{"compound": "HfTe₂/MoSi₂N₄ monolayer junction", "method": "r2SCAN+rVV10 with HSE06 band edges", "remark": "this method failed a lab check: a barrier's change between two contacts, against spectra", "electron Schottky barrier [eV]": 1.22, "hole Schottky barrier [eV]": 1.16}
{"compound": "CuPdHf", "space_group": "#107", "method": "r2SCAN", "cell parameter a [Å]": 3.379, "c lattice constant [Å]": 8.358, "crystal density [g cm⁻³]": 12.13, "average distance from each atom to its closest neighbor [Å]": 2.764, "smallest interatomic separation [Å]": 2.763}
{"compound": "RuScGe", "space_group": "#189", "method": "r2SCAN", "temperature coefficient of resistivity at room temperature [% per K]": 0.36, "ρ(77 K) [μΩ-cm]": 13, "electrical resistivity ρ at room temperature of a 8 nm wire oriented along the most favourable of the three axes [μΩ-cm]": 30, "300 K current-weighted mean free path of conduction electrons [nm]": 3.8, "Drude relaxation time at room temperature [fs]": 7.7, "κel at room temperature from the Wiedemann–Franz relation [W/(m·K)]": 9.5}
{"compound": "GaSb (111)A [F4̄3m]/Mg₄Ta₂O₉ (0001) [P3̄c1]", "method": "r2SCAN+rVV10", "ideal work of separation [J m-2]": 0.72, "shortest nearest-neighbor distance across the interface [Å]": 2.16, "dipole-induced potential shift at the interface [eV]": 1.61}
{"compound": "pyrite-type manganese diselenide", "method": "HSE06+D3", "remark": "D3 may have made this false", "site-resolved spin magnetic moment of Mn [μ_B]": 4.42, "expt.": "ordered moment = 5 μB (cubic, for Mn, 4.2 K)"}
{"compound": "(1 1 0) In₂ZnGeN₄ surface", "space_group": "#82", "method": "r2SCAN+rVV10", "E_surf [J m-2]": 2.6}
{"compound": "Sc₄La₄Ge₄CN", "space_group": "#65", "system": "under uniaxial strain of +0.8% in the [100] direction", "method": "r2SCAN", "cell parameter a [Å]": 6.344, "b [Å]": 15.98, "c lattice constant [Å]": 6.286, "crystal density [g cm⁻³]": 5.483, "average distance from each atom to its closest neighbor [Å]": 2.563, "distance from scandium to the closest atom in its first coordination shell [Å]": 2.220}
{"compound": "UCuSr₂O₆", "space_group": "#12", "method": "r2SCAN shifted to the HSE06 gap", "zero-frequency electronic refractive index": 2.07, "electronic contribution to the dielectric constant": 4.30, "n at 589 nm": 2.14, "static electronic birefringence": 0.105, "589 nm birefringence": 0.143, "V-number": 19}
{"compound": "SnAg₄Ba", "space_group": "#216", "method": "r2SCAN", "dNN(Ag–Ag) [Å]": 2.88, "shortest Ag–Sn distance [Å]": 3.38, "shortest Ba–Ag distance [Å]": 3.39}
{"compound": "SnCs₂P₄O₁₃", "space_group": "#2", "method": "r2SCAN", "theoretical lowest direct bandgap [eV]": 4.87, "theoretical E_gap with SO coupling [eV]": 4.86}
{"compound": "PtMn₃N", "space_group": "#115", "method": "LDA", "Hill-averaged Poisson ratio": 0.222, "polycrystalline P-wave velocity [km s⁻¹]": 5.461, "aggregate shear-wave velocity VS [km s⁻¹]": 3.265, "elastic Debye temperature θD [K]": 490.0}
{"compound": "(112̄0) Cd₃Mg₂SSe₄ surface", "space_group": "#160", "system": "d_slab = 6.3 Å", "method": "r2SCAN", "conduction band minimum below the vacuum level [eV]": 3.6}
{"compound": "orthorhombic lanthanum disulfide", "method": "r2SCAN with HSE06 band edges", "Fermi-level limit for hole doping measured upward from the top of the valence band [eV]": -0.19, "depth of the n-type pinning level below EC [eV]": -0.19}
{"compound": "MnICl", "space_group": "#14", "method": "r2SCAN+U+rVV10", "area-normalized exfoliation energy [meV Å⁻²]": 10.9, "exfoliation energy E_exf [meV atom⁻¹]": 48, "monolayer ionization energy [eV]": 6.49}
{"compound": "SnRb₂As₂", "space_group": "#72", "system": "negative charge carriers (e⁻)", "method": "HSE06 with spin–orbit coupling", "maximum PF/τ at room temperature with a Seebeck coefficient of at least 100 μV/K in magnitude [×10¹⁰ W/(m K² s)]": 18}
{"compound": "Nb4GaAl", "space_group": "P4/mcc", "method": "r2SCAN", "bare intraband plasma frequency ħω_p [eV]": 3.70, "minimum Drude plasma frequency over polarization directions [eV]": 3.38, "lowest plasmon excitation energy [eV]": 19.13, "total solar absorptance of an opaque surface [%]": 41, "visible light transmittance of a 10 nm film [%]": 17, "spectral width of the hyperbolic regime [eV]": 0.00}